r2SCAN run on Cu3AsS4 in I-42m, No. 121, neutral sulfur vacancy (VS), S-rich limit finished: defect formation energy (no ionic relaxation) = 1.98 eV, change in total magnetic moment = 0.0 μB
r2SCAN run on Sc5AsP4 in I4/m, No. 87 finished: shear modulus G = 67.4 GPa, elastic modulus (E) = 165 GPa, lateral contraction ratio ν = 0.23, D_calc = 3.67 g/cm^3, bulk modulus = 100 GPa, universal anisotropic index = 0.32
r2SCAN run on La3NbO7 in C2221 finished: calculated energy band gap = 3.50 eV; vs lab value: La3NbO7 (phase not stated): band gap 3.9 eV (powder)
HSE06 run on TaNbVO6 in Cm, No. 8, collinear up-up-down state finished: maximum atom-resolved spin moment = 2.613 μB
r2SCAN+rVV10 run on Fm-3m Au(111) on I41/a SrWO4(112) finished: closest atomic contact across the interface = 2.29 angstrom, interfacial dipole = 0.315 eV
r2SCAN run on ScNi3Cu2 in P6/mmm finished: N(EF) = 0.70 per eV per atom
HSE06 run on liberite (Li2BeSiO4) finished: calculated direct gap Eg^dir = 8.32 eV, D_calc = 2.72 g/cm^3, ΔE vs. competing phases = -34 meV atom⁻¹; vs lab value: density 2.69 g/cm³ (liberite)
r2SCAN run on Ra2HfSnO6 in Fm-3m, No. 225 finished: formation energy relative to the convex hull = 0.0 meV atom⁻¹, cohesion energy = 5.95 eV per atom, D_calc = 9.49 g/cm^3, ΔHf (incl. SOC) = -2.980 eV per atom
HSE06 run on 21H-SiC, biaxial ε∥ = -2%, (0001) plane finished: a = 3.012 angstrom, unit-cell edge length c = 52.99 angstrom, D_calc = 3.358 g/cm^3, mean nearest-neighbour distance = 1.854 angstrom, shortest center-to-vertex distance in the C coordination polyhedron = 1.853 angstrom, longest C–X distance (X = first-shell neighbor) = 1.884 angstrom; vs lab value: unstrained SiC (phase not stated): density 3.17 g/cm³ (293 K); unstrained SiC (α, 19-layer, P3m1): a = 3.073, c = 47.75 Å
r2SCAN run on VWSn in I4/mmm, No. 139 finished: μ_V = 0.82 μB, μ_W = -0.08 μB
PBEsol run on Ti3In2Al in P4/mmm finished: lowest zone-centre optic mode frequency (negative when imaginary) = 81.32 cm^-1, phonon-limited basal-plane resistivity at 300 K = 17.88 μΩ·cm, c-axis ρe-ph at 300 K = 76.35 μΩ·cm, electron-phonon mass enhancement parameter λ = 0.449, electron mean free path (EMFP) at 300 K = 5.251 nm
r2SCAN+U shifted to the HSE06 gap run on KCoSnO4 in P2/m, No. 10 finished: photon energy at which the direct absorption coefficient reaches 1 μm⁻¹ = 4.59 eV, calculated absorption threshold measured from the band-gap energy = 0.36 eV, photon energy at which the direct absorption coefficient reaches 10 μm⁻¹ = 4.72 eV, α at 589 nm (direct transitions only) = 0.00 per μm, ideal solar cell efficiency for a 0.5 μm thick absorber with direct absorption only = 0.0 %
PET-OMat-S (machine-learned potential) run on MnFe in Cmmm, +1.2% biaxial strain in the (010) plane finished: mean atomic volume = 11.3 Å³ per atom
r2SCAN run on GaO in I4/mmm, No. 139 finished: E_f = -1.71 eV per atom
HSE06 run on Ca2Nb2O7 in Fd-3m, No. 227 finished: calculated energy band gap = 2.93 eV; vs lab value: Ca2Nb2O7 (phase not stated): band gap 4.3 eV (powder)
r2SCAN+rVV10 run on BaSc2O2 in I4/mmm, (103) surface finished: WF = 2.77 eV